Compound, Symmetry, Case, Method, Theoretical electronic band gap [eV]
triclinic Cs6SbTe5O11F7, P-1, -, r2SCAN+rVV10, 4.00
tetragonal ThCoSi3, I4mm, -, r²SCAN, 0.00
tetragonal K2AlBr5, I4mm, -, HSE, 4.49
tetragonal ordered Mg0.6Zn0.4O, I4/mmm, at a pressure of 12 GPa, DFT-LDA, 2.52
trigonal HfTi2VN4, P3m1, -, HISS, 0.00
triclinic Zr7O8N4, P1, -, HSE, 4.14
Pb2ZnSnTe4, R3m, -, r²SCAN, 0.19
monoclinic CaZr(PO4)2, C2/m, -, HSE, 5.54
triclinic C14H15N3S, P-1, -, HSE, 3.55
orthorhombic CuSbTe, Pnma, "(001) slab, 9.0 Å thick film", r²SCAN, 0.00
NH4GaSiO4, Pna21, -, HSE, 6.01
trigonal Th2(CN2)N2, P-3m1, -, HSE, 3.11